DFT results

zinc orthovanadate in Cmce, No. 64 by HSE06 → lattice thermal conductivity in its best direction at 300 K by the Boltzmann equation in HSE06 2.82 W/(m K)